First-principles data

[SG4] SnCuAuPd (space group P-1, No. 2): unit-cell volume = 63.65 Å³, number of atoms in the cell = 4
[r²SCAN+rVV10] FeI2 (space group P-3m1, No. 164): volume of the conventional unit cell (3 atoms) = 95.40 Å³
[PET-OMAD-S+D3(BJ) (machine-learned potential)] Al2Se3 (space group P6_1, No. 169): cell volume (30 atoms) = 685.7 Å³
[r2SCAN meta-GGA] Cr8Nb (space group I4/mmm, No. 139): unit-cell volume = 215.9 Å³, number of atoms in the cell = 18
[r2SCAN meta-GGA] Sn3Zn3La2Sr (space group P-6m2, No. 187): unit-cell volume (9 atoms) = 243.8 Å³, volume per atom = 27.09 Å³
[r2SCAN meta-GGA] GaNi6Ta (space group P4/mmm, No. 123): cell volume V = 92.08 Å³, number of formula units Z = 1, volume per atom = 11.51 Å³
[GGA-PBEsol] Zr4Ta2Si4C (space group C2/m): unit cell volume (22 atoms) = 398.4 Å³
[r2SCAN meta-GGA] AlAuO2 (space group R-3m, No. 166): unit-cell volume (hexagonal axes, Z = 3) = 133.4 Å³, volume per atom = 11.12 Å³